DFT results

β-O (space group R-3m) / HSE06+D3 / unit cell volume (hexagonal axes): 114.1 Å³ / number of atoms in the cell: 6
ScTcRu<sub>2</sub> (space group Fm-3m, No. 225) / r2SCAN meta-GGA / unit cell volume: 243.2 Å³ / number of atoms in the cell: 16
In<sub>6</sub>NP<sub>4</sub>As (space group P3m1, No. 156) / TM / unit cell volume (12 atoms): 288.9 Å³
L10 AuCu (space group P4/mmm) / GGA-PBEsol / unit cell volume (Z = 1): 28.42 Å³ / volume per atom: 14.21 Å³
TiFe<sub>2</sub>Al (space group P4/mmm, No. 123) / PET-OMat-S (machine-learned potential) / unit cell volume: 49.71 Å³ / number of atoms in the cell: 4
Fe2CoPtB2 (space group Pma2) / GGA-PBEsol / unit cell volume: 114.5 Å³ / number of atoms in the cell: 12
GaAlNAs (space group P3m1) / GGA-PBEsol / unit cell volume: 65.94 Å³ / number of formula units Z: 1
PbZrO3 (space group Imma) / HSE06 hybrid DFT / unit cell volume (20 atoms): 281.2 Å³ / volume per atom: 14.06 Å³
DyPtBi (space group F-43m, No. 216) / revTPSS / unit cell volume: 294.1 Å³ / number of atoms in the cell: 12
Cu<sub>4</sub>Zn<sub>2</sub>SnGeSe<sub>8</sub> (space group C2, No. 5) / HSE06 hybrid DFT (remark: doubtful: the cell may not be fully relaxed) / unit cell volume: 729.9 Å³ / number of formula units Z: 2
AlB<sub>2</sub>P<sub>2</sub>As (space group I-4m2, No. 119) / DFT-LDA / unit cell volume (Z = 2): 175.3 Å³
Au<sub>2</sub>In<sub>2</sub>B (space group Immm, No. 71) / GGA-PBEsol / unit cell volume (Z = 2): 187.1 Å³ / volume per atom: 18.71 Å³
SrBi<sub>3</sub> (space group Pm-3m, No. 221) / DFT-LDA / unit cell volume (4 atoms): 120.3 Å³
TlInCl<sub>2</sub> (space group C2/m, No. 12) / vdW-DF-cx / unit cell volume: 460.2 Å³ / number of atoms in the cell: 16
Hf<sub>4</sub>S<sub>5</sub> (space group Cm, No. 8) / r2SCAN+rVV10 / unit cell volume (36 atoms): 661.3 Å³
S (space group P3<sub>1</sub>21, No. 152) / DFT-LDA / unit cell volume (3 atoms): 62.52 Å³ / volume per atom: 20.84 Å³
EuSmCuS<sub>3</sub> (space group Pnma, No. 62) / PBE+U / unit cell volume (24 atoms): 541.9 Å³ / volume per atom: 22.58 Å³
Nb<sub>2</sub>Sn<sub>2</sub>S<sub>7</sub>Se (space group P3m1, No. 156) / r2SCAN+D3(BJ) / unit cell volume: 256.1 Å³ / number of formula units Z: 1
YWCo<sub>3</sub>B<sub>4</sub> (space group P2<sub>1</sub>/m, No. 11) / r2SCAN meta-GGA / unit cell volume (Z = 2): 186.1 Å³
In<sub>3</sub>AlP<sub>4</sub> (space group R3m, No. 160) / optB88-vdW / unit cell volume (hexagonal axes): 604.7 Å³ / number of atoms in the cell: 24
NbRhPb (space group F-43m) / r2SCAN meta-GGA / unit cell volume: 244.5 Å³ / number of atoms in the cell: 12
IrBe3 (space group C2/m) / r2SCAN meta-GGA / unit cell volume: 152.5 Å³ / number of formula units Z: 4 / volume per atom: 9.530 Å³
NiAl<sub>2</sub>O<sub>4</sub> (space group Fd-3m, No. 227) / GGA-PBEsol / unit cell volume (Z = 8): 525.7 Å³
Ti<sub>3</sub>ZrO<sub>8</sub> (space group Pmm2, No. 25) / GGA-PBEsol / unit cell volume: 129.5 Å³ / number of atoms in the cell: 12